## Ga2VO4 [Imma]
r²SCAN+U results
isochoric heat capacity (50 K): 11.2 J/(mol K)
isochoric heat capacity (100 K): 43.4 J/(mol K)
isochoric heat capacity (200 K): 100.1 J/(mol K)
isochoric heat capacity (298 K): 130.9 J/(mol K)
isochoric heat capacity (600 K): 161.7 J/(mol K)
isochoric heat capacity (1000 K): 169.4 J/(mol K)

## TiGeO4 [P21/c, #14]
DFT (r2SCAN) results
isochoric heat capacity (50 K): 9.0 J/(mol K)
isochoric heat capacity (100 K): 33.0 J/(mol K)
isochoric heat capacity (200 K): 79.8 J/(mol K)
isochoric heat capacity (298 K): 106.8 J/(mol K)
isochoric heat capacity (600 K): 136.2 J/(mol K)
isochoric heat capacity (1000 K): 144.6 J/(mol K)

## HfAu2 [I4/mmm, #139]
DFT (r2SCAN) results
isochoric heat capacity (50 K): 39.6 J/(mol K)
isochoric heat capacity (100 K): 62.4 J/(mol K)
isochoric heat capacity (200 K): 71.4 J/(mol K)
isochoric heat capacity (298 K): 73.2 J/(mol K)
isochoric heat capacity (600 K): 74.4 J/(mol K)
isochoric heat capacity (1000 K): 74.7 J/(mol K)

## antiperovskite K3AuO
r²SCAN+rVV10 results
isochoric heat capacity (50 K): 66.0 J/(mol K)
isochoric heat capacity (100 K): 94.0 J/(mol K)
isochoric heat capacity (200 K): 113.5 J/(mol K)
isochoric heat capacity (298 K): 119.5 J/(mol K)
isochoric heat capacity (600 K): 123.5 J/(mol K)
isochoric heat capacity (1000 K): 124.0 J/(mol K)

## KNaNbOF5 [P4/nmm, #129]
DFT (r2SCAN) results
isochoric heat capacity (50 K): 54.0 J/(mol K)
isochoric heat capacity (100 K): 111.6 J/(mol K)
isochoric heat capacity (200 K): 166.5 J/(mol K)
isochoric heat capacity (298 K): 190.8 J/(mol K)
isochoric heat capacity (600 K): 213.3 J/(mol K)
isochoric heat capacity (1000 K): 220.5 J/(mol K)

## SrAg2SnS4 [I222, #23]
DFT (r2SCAN) results
isochoric heat capacity (50 K): 84.0 J/(mol K)
isochoric heat capacity (100 K): 133.6 J/(mol K)
isochoric heat capacity (200 K): 174.4 J/(mol K)
isochoric heat capacity (298 K): 186.4 J/(mol K)
isochoric heat capacity (600 K): 196.0 J/(mol K)
isochoric heat capacity (1000 K): 198.4 J/(mol K)

## BaNiAtO6 [C2, #5]
r²SCAN+U results
isochoric heat capacity (50 K): 36.9 J/(mol K)
isochoric heat capacity (100 K): 79.2 J/(mol K)
isochoric heat capacity (200 K): 140.4 J/(mol K)
isochoric heat capacity (298 K): 174.6 J/(mol K)
isochoric heat capacity (600 K): 208.8 J/(mol K)
isochoric heat capacity (1000 K): 218.7 J/(mol K)

## Ni2Ga3 [P-3m1, #164]
DFT (r2SCAN) results
isochoric heat capacity (50 K): 29.0 J/(mol K)
isochoric heat capacity (100 K): 75.5 J/(mol K)
isochoric heat capacity (200 K): 108.0 J/(mol K)
isochoric heat capacity (298 K): 116.5 J/(mol K)
isochoric heat capacity (600 K): 122.5 J/(mol K)
isochoric heat capacity (1000 K): 124.0 J/(mol K)